Simulation summary

[r²SCAN] CsTbW2O8 in C2/c, No. 15: cell volume V (Z = 4) = 661.4 Å³
[r²SCAN] ErSc3O6 in R3, No. 146: unit cell volume (hexagonal axes) = 365.4 Å³, number of formula units Z = 3, volume per atom = 12.18 Å³
[r2SCAN+rVV10] CdBi2 in Pa-3: conventional cell volume = 371.3 Å³, number of atoms in the cell = 12
[PBEsol] HfAuAg in I4mm, No. 107: volume of the unit cell = 107.5 Å³, number of atoms in the cell = 6
[r²SCAN] Fe6AlSi in P4/mmm, No. 123: unit cell volume (8 atoms) = 94.40 Å³, volume per atom = 11.80 Å³
[PBEsol] MgCdS2 in P-4m2, No. 115: volume of the conventional unit cell (4 atoms) = 94.34 Å³, volume per atom = 23.59 Å³
[rMS-RPBEl] Sr2AuP in R-3m, No. 166: unit cell volume (hexagonal axes) = 399.1 Å³, number of formula units Z = 3, volume per atom = 33.25 Å³
[HSE06] BaLa2Co in R3m, No. 160: volume of the unit cell (hexagonal axes) = 453.5 Å³, number of formula units Z = 3
[r2SCAN+SOC] Ba6MgAg in I4/mmm, No. 139: unit cell volume = 828.1 Å³, number of atoms in the cell = 16
[PBE] Ta3W3N4 in P4mm, No. 99: conventional cell volume = 117.8 Å³, number of atoms in the cell = 10
[MACE-MPA-0+D3(BJ) (machine-learned potential)] LuSc2CuO6 in P-1, No. 2: unit-cell volume = 113.0 Å³, number of formula units Z = 1
[rev-vdW-DF2] MoOBrCl3 in P1, No. 1: volume of the conventional unit cell = 283.9 Å³, number of formula units Z = 2
[r2SCAN+D4] α-As2Te3 in C2/m, No. 12: cell volume = 591.4 Å³, number of atoms in the cell = 20, volume per atom = 29.57 Å³
[r2SCAN+rVV10] CsRbMgGeTe4 in C2, No. 5: unit cell volume = 633.8 Å³, number of formula units Z = 2, volume per atom = 39.61 Å³
[PBEsol] Mn5FeAl3 in Fmm2: volume of the unit cell (36 atoms) = 401.3 Å³
[rVV10] 2H-VSe2 in P63/mmc: unit cell volume = 126.5 Å³, number of atoms in the cell = 6
[PBEsol] Ag2TiS3 in Cmc21: cell volume = 499.3 Å³, number of formula units Z = 4
[r²SCAN] ScGa3Al4N8 in Cm, No. 8: conventional cell volume (32 atoms) = 360.5 Å³
[r2SCAN+rVV10] Ge3Te2I2 in R-3m, No. 166: unit-cell volume (hexagonal axes) = 632.7 Å³, number of formula units Z = 3
[PBEsol] CsO in Immm, No. 71: cell volume (8 atoms) = 203.1 Å³
[r²SCAN] BaPbTi2O6 in P4mm, No. 99: conventional cell volume = 130.0 Å³, number of atoms in the cell = 10
[r²SCAN] AuCd2InS4 in I-42m, No. 121: unit cell volume = 396.5 Å³, number of atoms in the cell = 16
[r2SCAN+rVV10] C18H10F2N2O4 in P-1, No. 2: volume of the unit cell = 351.7 Å³, number of formula units Z = 1
[PBE+D3(BJ)] CuAlCl4 in P2/m, No. 10: unit cell volume (6 atoms) = 124.8 Å³
[r2SCAN+U] Ra2YCo3O7 in P2/m, No. 10: cell volume V (Z = 1) = 181.6 Å³
[HSE06] LiAgSO4 in I-4, No. 82: volume of the unit cell = 197.9 Å³, number of formula units Z = 2, volume per atom = 14.14 Å³
[rev-vdW-DF2] CaGa2Se4 in I-4, No. 82: volume of the conventional unit cell = 365.5 Å³, number of formula units Z = 2
[PET-OMAD-S (machine-learned potential)] Ga3PAs2 in P3m1, No. 156: unit-cell volume = 130.8 Å³, number of formula units Z = 1
[PBEsol] RbK2Cu3P2 in R-3m, No. 166: cell volume (hexagonal axes) = 550.2 Å³, number of formula units Z = 3
[rVV10] NbTi2Te5Se in Cm, No. 8: unit-cell volume (18 atoms) = 501.5 Å³
[HSE06] SrCuAs in P63/mmc: unit cell volume (Z = 2) = 135.4 Å³
[SevenNet-0 (machine-learned potential)] TaAl8 in I4/mmm: volume of the unit cell = 290.2 Å³, number of atoms in the cell = 18